DFT results

1. Sr5Au2Sn5 (space group C2/m, monoclinic), neutral Sr(Sn) (8-fold site), 36-atom cell, μi = μi(pure element): HSE06 (remark: doubtful: it includes the strain energy of another functional's geometry) defect formation energy 1.07 eV
2. Si6C5Ge (space group C222, orthorhombic), neutral V(Si) (3-fold site), 48-atom cell, μi = μi(pure element): r²SCAN defect formation energy 1.38 eV